First-principles data

| Crystal | Symmetry | System | Functional | Remark | Result |
|---|---|---|---|---|---|
| AgCuHgGeS₄ | I4̄ | small hole polaron | r2SCAN meta-GGA | no self-trapped carrier was found | polaron stabilization energy 0.00 eV |
| NbNiPt₂ | Pmmn | - | r2SCAN meta-GGA | - | ΔH_f -0.65 eV atom⁻¹ |
| SrThBr₆ | Pmma | point defect Ta_Th | r2SCAN+rVV10 with HSE06 band edges | - | unpaired electron count at charge +1 0.00; unpaired electron count at charge 0 1; unpaired electron count at charge -1 2 |
| Sn2Se3S | Pm | - | r2SCAN+rVV10 and r2SCAN | - | hole Fröhlich parameter α_h 1.13; polaron binding energy for holes 32 meV; polaron-renormalised hole mass 1.0 m_0; average longitudinal optical (LO) phonon energy 28 meV |
| neptunium diantimonide | P4/nmm | - | PET-OMat-S (machine-learned potential) | not the ground state; without LO-TO splitting | maximum zone-center phonon frequency (no LO-TO splitting) 140 cm^-1 |
| 1T-platinum diselenide | - | shear strain of +1.12% between the [11̄00] and [112̄0] directions | rev-vdW-DF2 | - | density of electronic states g(E) within roughly 0.2 eV on either side of the Fermi level 0.283 states/eV per atom; mean Fermi speed 4.313 10⁵ m/s; strain energy per atom 0.467 meV/atom; shear stress τ 0.658 GPa |
| Cd5Zn3Se4Te4 | R3m | - | MACE-MPA-0 (machine-learned potential) | - | softest optical mode frequency at q = 0 (negative if unstable) 15.50 cm^-1 |
| KNi(CO₃)₂ | R3̄ | - | r2SCAN+U | - | 15 component of the elastic stiffness tensor in Voigt notation -8.4 GPa |